First-principles data

* LaAu3Sc4O12 (Im-3): r2SCAN constant-volume heat capacity (Cv, 50 K) 56 J/(mol K), constant-volume heat capacity (Cv, 100 K) 152 J/(mol K), constant-volume heat capacity (Cv, 200 K) 304 J/(mol K), constant-volume heat capacity (Cv, 298 K) 386 J/(mol K), constant-volume heat capacity (Cv, 600 K) 466 J/(mol K), constant-volume heat capacity (Cv, 1000 K) 486 J/(mol K)
* Ba2MnTeO6 (Fm-3m): r²SCAN+U constant-volume heat capacity (Cv, 50 K) 42 J/(mol K), constant-volume heat capacity (Cv, 100 K) 102 J/(mol K), constant-volume heat capacity (Cv, 200 K) 171 J/(mol K), constant-volume heat capacity (Cv, 298 K) 204 J/(mol K), constant-volume heat capacity (Cv, 600 K) 236 J/(mol K), constant-volume heat capacity (Cv, 1000 K) 244 J/(mol K)
* ytterbium oxychloride (YbOCl) (R-3m): r²SCAN+rVV10 constant-volume heat capacity (Cv, 50 K) 13.8 J/(mol K), constant-volume heat capacity (Cv, 100 K) 34.8 J/(mol K), constant-volume heat capacity (Cv, 200 K) 55.8 J/(mol K), constant-volume heat capacity (Cv, 298 K) 64.5 J/(mol K), constant-volume heat capacity (Cv, 600 K) 72.0 J/(mol K), constant-volume heat capacity (Cv, 1000 K) 73.8 J/(mol K)
* Ba3Fe2SnO9 (P-3m1): r²SCAN+U constant-volume heat capacity (Cv, 50 K) 56 J/(mol K), constant-volume heat capacity (Cv, 100 K) 154 J/(mol K), constant-volume heat capacity (Cv, 200 K) 273 J/(mol K), constant-volume heat capacity (Cv, 298 K) 320 J/(mol K), constant-volume heat capacity (Cv, 600 K) 358 J/(mol K), constant-volume heat capacity (Cv, 1000 K) 369 J/(mol K)
* CaMnTeO6 (P312): r²SCAN+U constant-volume heat capacity (Cv, 50 K) 18.0 J/(mol K), constant-volume heat capacity (Cv, 100 K) 55.8 J/(mol K), constant-volume heat capacity (Cv, 200 K) 120.6 J/(mol K), constant-volume heat capacity (Cv, 298 K) 160.2 J/(mol K), constant-volume heat capacity (Cv, 600 K) 204.3 J/(mol K), constant-volume heat capacity (Cv, 1000 K) 216.9 J/(mol K)
* Bi2MgZrO6 (R3): r2SCAN constant-volume heat capacity (Cv, 50 K) 43 J/(mol K), constant-volume heat capacity (Cv, 100 K) 94 J/(mol K), constant-volume heat capacity (Cv, 200 K) 169 J/(mol K), constant-volume heat capacity (Cv, 298 K) 204 J/(mol K), constant-volume heat capacity (Cv, 600 K) 236 J/(mol K), constant-volume heat capacity (Cv, 1000 K) 244 J/(mol K)
* GaAl2P3 (Cc): r2SCAN constant-volume heat capacity (Cv, 50 K) 19.2 J/(mol K), constant-volume heat capacity (Cv, 100 K) 54.0 J/(mol K), constant-volume heat capacity (Cv, 200 K) 103.8 J/(mol K), constant-volume heat capacity (Cv, 298 K) 124.8 J/(mol K), constant-volume heat capacity (Cv, 600 K) 142.8 J/(mol K), constant-volume heat capacity (Cv, 1000 K) 147.0 J/(mol K)
* Cs4Mn3Cl10 (I4/mmm): r²SCAN+U+rVV10 constant-volume heat capacity (Cv, 50 K) 189 J/(mol K), constant-volume heat capacity (Cv, 100 K) 321 J/(mol K), constant-volume heat capacity (Cv, 200 K) 391 J/(mol K), constant-volume heat capacity (Cv, 298 K) 408 J/(mol K), constant-volume heat capacity (Cv, 600 K) 420 J/(mol K), constant-volume heat capacity (Cv, 1000 K) 423 J/(mol K)
* Sn2ClF3 (P2_13): r2SCAN constant-volume heat capacity (Cv, 50 K) 52.8 J/(mol K), constant-volume heat capacity (Cv, 100 K) 90.6 J/(mol K), constant-volume heat capacity (Cv, 200 K) 125.4 J/(mol K), constant-volume heat capacity (Cv, 298 K) 136.8 J/(mol K), constant-volume heat capacity (Cv, 600 K) 146.4 J/(mol K), constant-volume heat capacity (Cv, 1000 K) 148.2 J/(mol K)
* Ba5Ru2O9Br2 (P6_3/mmc): r2SCAN constant-volume heat capacity (Cv, 50 K) 130 J/(mol K), constant-volume heat capacity (Cv, 100 K) 232 J/(mol K), constant-volume heat capacity (Cv, 200 K) 335 J/(mol K), constant-volume heat capacity (Cv, 298 K) 382 J/(mol K), constant-volume heat capacity (Cv, 600 K) 428 J/(mol K), constant-volume heat capacity (Cv, 1000 K) 441 J/(mol K)
* sodium sulfate-III (Na2SO4): r2SCAN constant-volume heat capacity (Cv, 50 K) 30.1 J/(mol K), constant-volume heat capacity (Cv, 100 K) 67.2 J/(mol K), constant-volume heat capacity (Cv, 200 K) 102.9 J/(mol K), constant-volume heat capacity (Cv, 298 K) 123.2 J/(mol K), constant-volume heat capacity (Cv, 600 K) 153.3 J/(mol K), constant-volume heat capacity (Cv, 1000 K) 165.9 J/(mol K) [lab value: heat capacity 30.9 cal/(mol K) (III, 298.15 K, metastable phase)]
* Mn3Al2Si3 (P-1): r2SCAN constant-volume heat capacity (Cv, 50 K) 19.2 J/(mol K), constant-volume heat capacity (Cv, 100 K) 74.4 J/(mol K), constant-volume heat capacity (Cv, 200 K) 144.8 J/(mol K), constant-volume heat capacity (Cv, 298 K) 171.2 J/(mol K), constant-volume heat capacity (Cv, 600 K) 192.0 J/(mol K), constant-volume heat capacity (Cv, 1000 K) 196.8 J/(mol K)